Formula  Space group  Functional  Highest electromechanical coupling k² in the thickness-shear mode [%]  Largest thin-film piezoelectric coefficient e31,f [C m⁻²]  Largest energy harvesting figure of merit e31,f²/ε [GPa]
tetragonal AlInZnS4  I-4, tetragonal  r²SCAN  2.0  0.24  0.73
trigonal AuAgF6  P312, trigonal  r²SCAN  2.3  0.25  0.69
wurtzite-stannite HgCu2SiS4  -  r²SCAN  3.3  0.57  2.5
rhombohedral InZnAsSe  R3m, rhombohedral  r²SCAN+rVV10 and r²SCAN  0.1  0.07  0
orthorhombic ordered Mg0.5Hg0.5Se  Pmn21, orthorhombic  r²SCAN+rVV10 and r²SCAN  4.2  0.45  1.8
wurtzite BeSe  -  r²SCAN  0.8  0.21  0.68
triclinic MoMnMg2O6  P1, triclinic  r²SCAN+U and HSE06  2.4  0.71  3.2
orthorhombic GaInSr2O5  Cmc21, orthorhombic  r²SCAN  4.3  0.69  3.9
tetragonal K2VO8P2  P4bm, tetragonal  r²SCAN+U and HSE06  4.4  0.14  0.44
rhombohedral ZnCrTiP3O12  R3c, rhombohedral  r²SCAN+U and HSE06  0.1  0.10  0.1
tetragonal BiInNi2Ti2  I-42d, tetragonal  r²SCAN  4.5  1.07  4.0
rhombohedral ScNi2SbO6  R3, rhombohedral  PBEsol+U  1.9  0.51  2.3